Within r2SCAN+rVV10, (C4H4N2)(C2I2F4) [P-1, no. 2] is found to have a bulk modulus of 12 GPa.
SiTeI [C2/m] was studied in HSE12s, where its calculated band gap equals 1.81 eV.
Within LDA, AlSCl [P3m1] (+1.5% uniaxial strain along [1-100], other dimensions held) is found to have a lowest optical phonon at the zone centre (negative if imaginary) of 68.81 cm⁻¹.
Pnma Ca3AsN(100) on P-4m2 InGaP2(100) [zincblende (110)] was studied in r2SCAN+rVV10, where its work of separation equals 1.30 J/m², its shortest distance across equals 1.88 Å and its interface dipole equals -3.33 eV.
MnAsS [P2_1/c, no. 14] was studied in r2SCAN, where its formation energy equals -0.52 eV/atom.
Cs2Ga3 [I4/mmm, no. 139] was studied in r2SCAN, where its nearest neighbours (Ga–Ga) equals 2.57 Å, its nearest neighbours (Cs–Cs) equals 3.69 Å and its nearest neighbours (Cs–Ga) equals 3.76 Å.
Within r2SCAN+rVV10, Cu3Au(111) on Pt2Si(100) is found to have a work of separation of 2.98 J/m², a work of adhesion (at most twice the metal's surface energy) of 2.98 J/m², a contact angle of 34 degrees and a spacing of 2.08 Å.
Sn(100) on ZnTiO3(0001) (ilmenite structure) was studied in r2SCAN+rVV10 (remark: this method failed a lab check: a work of adhesion's change between two substrates), where its work of separation equals 0.67 J/m², its work of adhesion (at most twice the metal's surface energy) equals 0.67 J/m² and its contact angle equals 83 degrees.
Within HSE06, Be2Zr [P6/mmm] is found to have a formation energy of -0.20 eV/atom.
Mg14CdZnO16 [P4/mmm] was studied in r2SCAN, where its formation energy equals -2.75 eV/atom.
Within r2SCAN+rVV10, the BiI3/GeSe vdW heterojunction is found to have a binding energy of 13.66 meV/Å², a spacing of 3.51 Å and an interface dipole of -0.045 eV.
Within r2SCAN with HSE06 band edges, O-site B (BO) in sapphire (Al2O3) (remark: further charges may be stable) is found to have a unpaired electrons (charge -3) of 0.00.
Te-site N (NTe) in Na3NdSc2Te6 [C2/m, no. 12] (lattice site 8j, frac. coords. 0.25 0.18 0.27, grown under conditions where the defect forms most readily) was studied in r2SCAN+rVV10 with HSE06 band edges, where its formation energy with Fermi level in mid gap equals 1.61 eV.
Within LDA, CO2 [P4_2/mnm, no. 136] (pressure: 0.5 GPa) is found to have a calculated band gap of 6.44 eV.
Within r2SCAN, Ta10Ga6N [P-31m, no. 162] (remark: metallic, and in good metals electrons carry most of the heat) is found to have a bulk over shear modulus of 1.73, a longitudinal sound speed of 5.15 km/s, a transverse sound speed of 2.94 km/s, a mean sound speed of 3.27 km/s, a Debye temperature of 389 K and a minimum lattice thermal conductivity of 0.98 W/(m K).
Within r2SCAN, La6Ir3Sn [P21/m] is found to have an elastic constant (C44) of 23.2 GPa, an elastic constant (C55) of 21.1 GPa, an elastic constant (C66) of 17.1 GPa, an elastic constant (C15) of 5.7 GPa, an elastic constant (C25) of 2.2 GPa and an elastic constant (C35) of -3.1 GPa.